Computed values

DFT-r2SCAN run on UIrSi3 in I4mm finished: permittivity at 633 nm (ε1) = 8.5, permittivity at 633 nm (ε2) = 22
DFT-r2SCAN run on Sc5RhPt4 in P4/mmm (remark: metallic, and in good metals electrons carry most of the heat) finished: bulk over shear modulus = 3.48, longitudinal sound speed = 4.46 km/s, transverse sound speed = 2.03 km/s, mean sound speed = 2.29 km/s, Debye temperature = 263 K, minimum lattice thermal conductivity = 0.70 W/(m K)
DFT-r2SCAN run on Nb2N3 in Pnma finished: mean energy of a set of vacancies = 1.54 eV
r²SCAN with spin–orbit coupling run on TiNi4P2 in P42/mnm finished: magnetic anisotropy constant = -0.060 MJ/m³, magnetic anisotropy energy = -0.030 meV per magnetic atom, spin magnetisation = 0.10 T
DFT-r2SCAN run on CaKP in P4/nmm finished: hole mass (harmonic mean over directions) = 1.417 m_e
r²SCAN shifted to the HSE06 gap with spin–orbit coupling run on Bi4Ti3O12 in Aea2 finished: onset of direct absorption at 1 per μm = 3.97 eV, calculated onset above band gap = 0.32 eV, onset of direct absorption at 10 per μm = 4.27 eV, direct absorption at 589 nm = 0.00 per μm, efficiency of an ideal solar cell 0.5 μm thick by direct absorption = 0.1 %
r²SCAN+rVV10 run on PbO in I4/m, under +3.6% shear between [100] and [001] (remark: without LO-TO splitting) finished: highest zone-center phonon frequency = 531 cm⁻¹
DFT-r2SCAN run on Au2Pd25Nb9 in Immm, middle impurity pair finished: density of states within about 0.4 eV of the Fermi level = 0.493 states/eV per atom, interaction energy of the pair (negative for attraction) = -0.009 eV
r²SCAN+rVV10 run on Li3TeSe3Cl in R3m finished: calculated band gap = 1.95 eV
r²SCAN+U run on WAlO4 in C2/m finished: hole mass (at 40° from a) = 6.2 m_e, hole mass (along b) = 8.3 m_e
r²SCAN with HSE06 band edges run on SnCaSr in Pnma, substitutional La on the Sr site, in the growth regime where the defect forms most readily finished: formation energy with Fermi level in mid gap = 0.00 eV
DFT-r2SCAN run on double perovskite TaLa2NaO6 finished: rms displacement at 298 K (Na, a) = 0.093 Å, rms displacement at 298 K (Na, b) = 0.090 Å, rms displacement at 298 K (Na, c) = 0.088 Å, rms displacement at 298 K (La, a) = 0.081 Å, rms displacement at 298 K (La, b) = 0.076 Å, rms displacement at 298 K (La, c) = 0.083 Å
DFT-r2SCAN run on WHfSi in Pnma finished: mean Bader charge (Hf) = 1.48 e, mean Bader charge (W) = -0.27 e, mean Bader charge (Si) = -1.21 e
DFT-HSE06 run on Ga5Ge(010) surface in Cmmm, film 17.9 angstroms in thickness (remark: doubtful: it includes the strain energy of another functional's geometry) finished: surface energy = 0.58 J/m²
PET-MAD-S 1.6 (machine-learned potential) run on NbTiCN in I-4m2 finished: lowest optical phonon at the zone centre (negative if imaginary) = 134.5 cm⁻¹
r²SCAN+rVV10 with HSE06 band edges run on Ge2TeSe in Pm, substitutional Pr on the Ge site, 1a position with (x, y, z) = (0, 0, 0) (remark: further charges may be stable; 4f levels left out) finished: transition level above valence band (+1/0) = 0.20 eV, transition level below conduction band (+1/0) = 0.00 eV
DFT-r2SCAN run on La3Al2Si2 in C2/m finished: field gradient Vzz (Al) = 0.35 ×10²¹ V/m², field gradient's asymmetry (Al) = 0.70, quadrupole coupling size (Al) = 1.26 MHz, highest NQR line (Al) = 0.350 MHz, field gradient Vzz (Si) = 2.77 ×10²¹ V/m², field gradient's asymmetry (Si) = 0.86
PBEsol0 run on ZnO in F-43m, -2.4% [001] uniaxial strain finished: calculated smallest direct gap = 3.020 eV, energy relative to the unstrained cell = 1.216 meV/atom, uniaxial stress, positive in tension = -1.337 GPa [measured: unstrained ZnO (zinc blende, F-43m): band gap 3.27 eV]
DFT-r2SCAN run on K3Mg2US6 in C2/m finished: volume = 23.9 Å³ per atom
DFT-r2SCAN run on Mn4SiAsP2 in Pmm2 finished: formation energy = -0.43 eV per atom
DFT-r2SCAN run on SnMn7N2 in P4/mmm finished: field gradient Vzz (Sn) = 9.42 ×10²¹ V/m², field gradient's asymmetry (Sn) = 0.00, field gradient Vzz (N) = -0.38 ×10²¹ V/m², field gradient's asymmetry (N) = 0.00, quadrupole coupling size (N) = 0.188 MHz, highest NQR line (N) = 0.141 MHz
r²SCAN+U run on PbSb2O6-type MnSb2O6 finished: formation energy = -1.76 eV per atom
r²SCAN+rVV10 run on amorphous Si70B25Zr5 oxide (remark: a learned potential made the glass) finished: density = 2.27 g/cm³
DFT-r2SCAN run on BiYSr2O6 in R-3 finished: mean electron effective mass = 0.67 electron masses
DFT-r2SCAN run on a-Fe0.69Ta0.05B0.26 (remark: a learned potential made the glass) finished: density = 8.05 g/cm³
DFT-r2SCAN run on Sr2LaNbN4 in Pmn21 finished: field gradient Vzz (Sr) = -5.27 ×10²¹ V/m², field gradient's asymmetry (Sr) = 0.30, quadrupole coupling size (Sr) = 38.8 MHz, highest NQR line (Sr) = 6.43 MHz, field gradient Vzz (La) = -6.57 ×10²¹ V/m², field gradient's asymmetry (La) = 0.91
DFT (LDA) run on GaZnSm2 in P4/mmm finished: density of states within about 0.2 eV of the Fermi level = 5.490 states/eV per atom, mean Fermi velocity = 0.593 10⁵ m/s, spin polarisation near the Fermi level = 89.75 %, largest spin moment on one atom = 5.637 μB
DFT-r2SCAN run on CaBaGe in Pnma finished: mean phonon frequency (Ba) = 69 cm-1, mean phonon frequency (Ca) = 156 cm-1, mean phonon frequency (Ge) = 111 cm-1
r²SCAN+U run on MoInO3 in R-3 finished: bulk modulus = 189 GPa
DFT-r2SCAN run on MgZr3N4 in I4/mmm finished: rms displacement along one axis at 0 K (Mg) = 0.050 Å, rms displacement along one axis at 0 K (Zr) = 0.032 Å, rms displacement along one axis at 0 K (N) = 0.051 Å
DFT-r2SCAN run on Co2MnO6H in Pmn21 finished: density = 5.59 g/cm³, energy above competing phases = 20 meV/atom, cohesive energy = 4.62 eV/atom
DFT-r2SCAN run on HgAg6F12 in R-3 finished: formation energy = -1.30 eV per atom